Simulation summary

Y3MgC [Pm-3m] was studied in DFT-r2SCAN, where its volume of the unit cell (Z = 1) equals 124.2 Å³ and its volume per atom equals 24.85 Å³. Within PET-OMAD-S (machine-learned potential), Cu6PAs [P4/mmm, No. 123] is found to have a volume of the unit cell of 96.75 Å³ and a number of atoms in the cell of 8. Pd4Ni2Sn2Ge [Pm, No. 6] was studied in DFT-PBEsol, where its volume of the unit cell (9 atoms) equals 137.6 Å³. V2CoGa [Ama2, No. 40] was studied in DFT-PBEsol, where its volume of the unit cell (Z = 4) equals 196.1 Å³. Within DFT-PBEsol, chalcopyrite CuGaTe2 is found to have a volume of the unit cell (16 atoms) of 428.9 Å³. CdPbO2 [P4mm] was studied in rVV10, where its volume of the unit cell equals 222.7 Å³ and its number of atoms in the cell equals 12. Tl2Te [C2/c, No. 15] was studied in HSE06+D3, where its volume of the unit cell (132 atoms) equals 4113 Å³. Ta3NbRe2 [P4/mmm] was studied in DFT (LDA), where its volume of the unit cell (6 atoms) equals 97.50 Å³ and its volume per atom equals 16.25 Å³. Within DFT-r2SCAN, Ba2SrUO6 [R-3, No. 148] is found to have a volume of the unit cell (hexagonal axes, Z = 3) of 522.9 Å³ and a volume per atom of 17.43 Å³. Within DFT-r2SCAN, LaYN2 [P4/mmm, No. 123] is found to have a volume of the unit cell (4 atoms) of 66.97 Å³ and a volume per atom of 16.74 Å³. MgTi4N5 [I4/m, No. 87] was studied in r²SCANh, where its volume of the unit cell (20 atoms) equals 188.2 Å³. Within DFT-r2SCAN, Sr2BiV3O11 [P-1, No. 2] is found to have a volume of the unit cell (34 atoms) of 491.0 Å³ and a volume per atom of 14.44 Å³. 2H-SiC was studied in MEAM (force field), where its volume of the unit cell equals 41.40 Å³, its number of atoms in the cell equals 4 and its volume per atom equals 10.35 Å³. Hf2Pd3In [P-3m1, No. 164] was studied in DFT-PBEsol, where its volume of the unit cell (12 atoms) equals 210.6 Å³. Within HISS, L12 ScIr3 [Pm-3m, No. 221] is found to have a volume of the unit cell (Z = 1) of 59.11 Å³ and a volume per atom of 14.78 Å³. Within PW91, L12 AuCu3 [Pm-3m, No. 221] is found to have a volume of the unit cell (Z = 1) of 54.67 Å³.